We ran r²SCAN on tetragonal Mg2Rh4Zn2B (space group I4/mmm) and found that its electric field gradient Vzz at Mg is -1.01 ×10²¹ V/m², its asymmetry parameter η of the Mg EFG tensor is 0.00, its unsigned quadrupole coupling constant (QCC) of Mg is 4.88 MHz, its highest NQR transition frequency for Mg is 1.46 MHz, its electric field gradient Vzz at Rh is 7.20 ×10²¹ V/m² and its asymmetry parameter η of the Rh EFG tensor is 0.56. We ran r²SCAN on orthorhombic LaPt2Ga3 (space group Cmcm) and found that its electric field gradient Vzz at La is -9.23 ×10²¹ V/m², its unsigned quadrupole coupling constant (QCC) of La is 46.0 MHz and its highest NQR transition frequency for La is 9.84 MHz. We ran r²SCAN on orthorhombic NaMg2TcN4 (space group Pmn2_1) and found that its electric field gradient Vzz at Na is -0.81 ×10²¹ V/m², its asymmetry parameter η of the Na EFG tensor is 0.23, its unsigned quadrupole coupling constant (QCC) of Na is 2.05 MHz, its highest NQR transition frequency for Na is 1.03 MHz, its electric field gradient Vzz at Mg is -0.81 ×10²¹ V/m² and its asymmetry parameter η of the Mg EFG tensor is 0.68. When monoclinic FrRbO2 (space group C2/c) is calculated with r2SCAN+rVV10, the electric field gradient Vzz at Fr is 31.0 ×10²¹ V/m², the asymmetry parameter η of the Fr EFG tensor is 0.86, the electric field gradient Vzz at Rb is 9.07 ×10²¹ V/m², the asymmetry parameter η of the Rb EFG tensor is 0.95, the unsigned quadrupole coupling constant (QCC) of Rb is 29.3 MHz and the highest NQR transition frequency for Rb is 16.7 MHz.